triclinic K6Ni5Mn6O23 [No. 1] | r2SCAN+U | formation enthalpy -1.6 eV atom⁻¹
monoclinic ReNiAc2O6 [No. 14] | r2SCAN+U | formation enthalpy -2.7 eV atom⁻¹
Ti2VCN2 [I4mm] | DFT-PBE (remark: doubtful: it includes the strain energy of another functional's geometry) | formation enthalpy -1.3 eV atom⁻¹
tetragonal Pt2SeBr2 [No. 119] | DFT-r2SCAN | formation enthalpy -0.4 eV atom⁻¹
tetragonal CrBa2F6 [No. 127] | DFT-r2SCAN | formation enthalpy -3.6 eV atom⁻¹
orthorhombic BeBaF4 [No. 62] | DFT-r2SCAN | formation enthalpy -3.9 eV atom⁻¹
tetragonal Bi7PdNa8Sb2 [No. 123] | r2SCAN+rVV10 | formation enthalpy -0.4 eV atom⁻¹
monoclinic RuOF2 [No. 12] | r2SCAN+rVV10 | formation enthalpy -1.6 eV atom⁻¹
cubic Ni8B [No. 225] | DFT-r2SCAN | formation enthalpy 0.0 eV atom⁻¹
orthorhombic NaBiC2O6 [No. 26] | DFT-HSE06 | formation enthalpy -1.5 eV atom⁻¹
orthorhombic MoKSe2 [No. 65] | DFT-r2SCAN | formation enthalpy -0.8 eV atom⁻¹
α-MoSi2 | DFT-r2SCAN | formation enthalpy -0.5 eV atom⁻¹ [lab value: formation enthalpy -131.9 kJ/mol, or -0.4557 eV/atom (298 K)]